When NaAgO (I4/mmm) is calculated with DFT-r2SCAN, the unit cell volume is 407.3 Å³ and the number of atoms in the cell is 24.
When hcp Hf (P6_3/mmc) is calculated with DFT (LDA), the unit cell volume is 41.81 Å³ and the number of atoms in the cell is 2.
We ran DFT (LDA) on KMgP (P4/nmm) and found that its cell volume (Z = 2) is 143.1 Å³.
When K3LiCaCl6 (R-3c) is calculated with r2SCAN+rVV10, the volume of the unit cell (hexagonal axes) is 1738 Å³ and the number of formula units Z is 6.
When Co2P2O7 (P2_1/c) is calculated with DFT-HSE06, the conventional cell volume (22 atoms) is 239.6 Å³.
We ran r2SCAN-L on ZrTaV2Ge2 (P4mm) and found that its unit cell volume is 96.25 Å³ and its number of formula units Z is 1.
We ran DFT-r2SCAN on KFeO2 (P31c) and found that its volume of the conventional unit cell (24 atoms) is 485.8 Å³.
We ran SevenNet-0+D3(BJ) (machine-learned potential) on NaLaS2 (R-3m) and found that its volume of the unit cell (hexagonal axes) is 294.3 Å³, its number of atoms in the cell is 12 and its volume per atom is 24.53 Å³.
When C (R-3m) is calculated with rVV10, the cell volume (hexagonal axes, 12 atoms) is 109.0 Å³.
We ran r2SCAN0 on SrGaInS4 (P4/nbm) and found that its conventional cell volume (Z = 2) is 345.1 Å³.
We ran DFT-HSE06 on TaPt2Ni (I4/mmm) and found that its volume of the conventional unit cell is 114.9 Å³ and its number of atoms in the cell is 8.
When KTl2Cu2Br7 (I4/mmm) is calculated with r2SCAN+rVV10, the volume of the unit cell (24 atoms) is 668.2 Å³.